DFT results

| Crystal | Symmetry | System | Theory | Remark | Result |
|---|---|---|---|---|---|
| Hf2TiC3 | No. 164 | Zr dopant on a Ti site (ZrTi), 1 in every 4 substituted | optB88-vdW | doubtful: it includes the strain energy of another functional's geometry | substitution energy -0.06 eV |
| indium antimony telluride | No. 164 | - | r²SCAN+rVV10 | - | fraction of incident solar radiation absorbed by a flat surface 40 %; quasi-static Q_LSPR (−ε1/ε2) at 532 nm 0.00; reflectance R at λ = 532 nm 60 %; visible light transmittance of a film 10 nm thick 16 % |
| Sr3FeMoO7 | No. 107 | - | r²SCAN+U | - | crystal density 5.40 g/cm³; energy relative to the most stable decomposition products 5 meV/atom |
| K3RhH6F12 | No. 148 | - | r²SCAN+rVV10 | - | crystal density 2.86 g/cm³; energy relative to the most stable decomposition products 12 meV/atom; cohesive energy of the solid 3.66 eV/atom |
| YAlN2 | No. 156 | (0001) in-plane biaxial strain of +2% | PET-OMat-S (machine-learned potential) | - | cell volume per atom 14.7 Å^3/atom |
| ordered Si0.5Ge2.5N4 | No. 6 | Al dopant on a Ge site (AlGe) (site 5 of 5), 1 in every 10 substituted | r2SCAN | - | a 7.981 Å; lattice parameter b 3.042 Å; lattice parameter c 8.003 Å; average of the 4 shortest interatomic distances from the doping site 1.853 Å; change in cell volume per atom 0.301 % |
| ilmenite-type ZnMnO3 | - | - | r2SCAN | - | crystal density 5.75 g/cm³; cohesive energy of the solid 4.53 eV/atom |
| NaSr2As | No. 166 | - | HSE06 | - | crystal density 2.67 g/cm³ |
| MgSn2O3 | No. 11 | - | HSE06@PBE | - | calculated Eg 1.99 eV |
| cadmium metaborate | No. 40 | - | r2SCAN | - | energy relative to the most stable decomposition products 24 meV/atom |
| SrAs | No. 189 | - | r²SCAN+rVV10 | - | net spin moment 0.00 μB/atom |
| TaMnP | No. 62 | double counting: fixed, kelvin: 600 | PBEsol+DMFT at 600 K with a fixed double counting | - | spectral weight on magnetic ions normalised to the total at the poorer edge of the DMFT energy gap, assigned 0 if there is no gap or a broad band sets it 0.0 %; site-averaged persistent magnetic moment μ_Mn in DMFT 1.2 μ_B |
| hydrogen fluoride | No. 36 | - | r2SCAN | - | formation energy per atom -1.65 eV/atom |
| Na5(CN2)2(N3) | No. 139 | - | r²SCAN+rVV10 | - | cell volume per atom 12.9 Å^3/atom |
| Zn4ON2 | No. 160 | - | r²SCAN+rVV10 | - | cell volume per atom 11.6 Å^3/atom |
| MgCdZnO3 | No. 156 | +1.5% [1-100] uniaxial strain | PBE | - | calculated direct gap Eg,dir 0.964 eV |
| chalcopyrite lithium gallium diselenide | - | - | LDA | - | Debye temperature from elastic constants 238.3 K |
| CdZnOF2 | No. 5 | - | rev-vdW-DF2 | - | energy relative to the most stable decomposition products 131 meV/atom |
| TiMoCo6 | No. 187 | - | r2SCAN | - | frequency of the lowest Γ-point optical mode (negative values denote imaginary frequencies) 147.2 cm⁻¹ |
| LuHfTaO6 | No. 9 | - | HSE06 | - | formation energy per atom -3.42 eV/atom |
| K3MgIrH6 | No. 149 | - | r2SCAN | - | formation energy per atom -0.34 eV/atom |
| CrOsO4 | Pnc2 | - | r2SCAN | - | net spin moment 0.00 μB/atom |
| Sr2BC2N2(CN) | No. 8 | - | r2SCAN | - | cell volume per atom 16.7 Å^3/atom |
| magnesium germanium nitride | No. 166 | - | PBE | - | hole effective mass (harmonic mean over directions) 0.694 m_e |